Simulation summary

According to r2SCAN, Sr₂NpPuN₄ (space group No. 10) has a Sr 4d projected DOS at the Fermi level (states/eV per Sr atom) of 0.034, a Np 6d projected DOS at the Fermi level (states/eV per Np atom) of 0.025, a Np 5f projected DOS at the Fermi level (states/eV per Np atom) of 0.11, a Pu 6d projected DOS at the Fermi level (states/eV per Pu atom) of 0.019, a Pu 5f projected DOS at the Fermi level (states/eV per Pu atom) of 0.49 and a N 2p projected DOS at the Fermi level (states/eV per N atom) of 0.015.